Mn3Fe4Co8Ni [Pm-3m] | DFT (r2SCAN) | volume of the conventional unit cell 183.0 Å³ | number of formula units Z 1
RbCr2F6 [Fm-3m] | DFT (r2SCAN) | volume of the conventional unit cell 513.4 Å³ | number of atoms in the cell 36
KRb3Sr4Bi3As [I4mm] | r2SCAN+SOC | volume of the conventional unit cell 1095 Å³ | number of formula units Z 2
MoAsP [Pca21] | hybrid DFT (HSE06) | volume of the conventional unit cell 372.7 Å³ | number of formula units Z 8
AgLi2Bi [Fm-3m] | r2SCAN+D3(BJ) (remark: doubtful: the cell's symmetry or starting geometry may have kept it from a lower structure) | volume of the conventional unit cell 288.9 Å³ | number of atoms in the cell 16
FeSi [Pm-3m] | DFT (r2SCAN) | volume of the conventional unit cell 20.28 Å³ | number of formula units Z 1
Ti3VSn2N2 [P3m1] | DFT (r2SCAN) | volume of the conventional unit cell (Z = 1) 113.8 Å³
Sr2IrRuFe2Si4 [C222] | hybrid DFT (HSE06) | volume of the conventional unit cell 355.2 Å³ | number of formula units Z 2 | volume per atom 17.76 Å³
YCoBN [P4/nmm] | DFT (r2SCAN) | volume of the conventional unit cell 89.52 Å³ | number of atoms in the cell 8
GdOs2Si2 [I4/mmm] | DFT (r2SCAN) | volume of the conventional unit cell 168.6 Å³ | number of atoms in the cell 10
C2H4N4 [Cc] | rVV10 | volume of the conventional unit cell (40 atoms) 384.4 Å³
Ga3PAs2 [Imm2] | GFN1-xTB (tight binding) | volume of the conventional unit cell 281.5 Å³ | number of atoms in the cell 12 | volume per atom 23.46 Å³
Fe5Si [C2/m] | DFT (r2SCAN) (remark: doubtful) | volume of the conventional unit cell 137.7 Å³ | number of atoms in the cell 12 | volume per atom 11.47 Å³
SbGaNAs [P3m1] | PET-OMat-S (machine-learned potential) | volume of the conventional unit cell 166.9 Å³ | number of formula units Z 2 | volume per atom 20.87 Å³
PbSb2F12 [P-1] | r2SCAN+rVV10 | volume of the conventional unit cell (15 atoms) 198.6 Å³
Sn2Mo3O8 [R3m] | DFT (r2SCAN) | volume of the conventional unit cell (hexagonal axes, Z = 3) 611.5 Å³
Lu5Ir3 [P63/mcm] | DFT (PBE) | volume of the conventional unit cell (16 atoms) 352.5 Å³
BiMn3Te2 [R-3m] | DFT (r2SCAN) | volume of the conventional unit cell (hexagonal axes) 439.6 Å³ | number of formula units Z 3
ZnS [P3m1] | PET-MAD-S 1.6+D3(BJ) (machine-learned potential) | volume of the conventional unit cell (2 atoms) 53.14 Å³
Hf2N2Se [Immm] | MACE-MPA-0 (machine-learned potential) | volume of the conventional unit cell (10 atoms) 176.1 Å³
KScMo2O8 [P-3m1] | DFT (r2SCAN) | volume of the conventional unit cell (Z = 1) 208.3 Å³ | volume per atom 17.36 Å³
antifluorite Na2Se | DFT (PBE) | volume of the conventional unit cell 320.7 Å³ | number of formula units Z 4
Ti3VC2Sb2 [P3m1] | DFT (r2SCAN) | volume of the conventional unit cell 116.3 Å³ | number of atoms in the cell 8
vacancy-ordered double perovskite Cs2PtBr6 [Fm-3m] | PET-OMat-S (machine-learned potential) | volume of the conventional unit cell 1351 Å³ | number of atoms in the cell 36 | volume per atom 37.54 Å³
GeSn2 [P-3m1] | DFT (PBE) | volume of the conventional unit cell (Z = 2) 192.8 Å³ | volume per atom 32.13 Å³
TiS2 [P-3m1] | DFT (LDA) | volume of the conventional unit cell (Z = 1) 51.75 Å³
cubic perovskite CsCaF3 [Pm-3m] | r2SCAN+rVV10 | volume of the conventional unit cell 90.92 Å³ | number of formula units Z 1
ferroelectric NaNO2 | PBEsol+D3(BJ) | volume of the conventional unit cell (Z = 2) 102.0 Å³
CaCdSi [Cmcm] | MACE-MPA-0 (machine-learned potential) (remark: doubtful: it relaxed to a cell whose proportions differ from the given one's by over 8%) | volume of the conventional unit cell 272.6 Å³ | number of formula units Z 4 | volume per atom 22.72 Å³
Hf2MoN3 [Immm] | DFT (PBE) | volume of the conventional unit cell 134.5 Å³ | number of formula units Z 2
TiAlN2 [I41/amd] | DFT (PBEsol) | volume of the conventional unit cell 142.1 Å³ | number of atoms in the cell 16 | volume per atom 8.883 Å³
Hf3Cu2P4 [P-3m1] | DFT (r2SCAN) | volume of the conventional unit cell (Z = 1) 150.0 Å³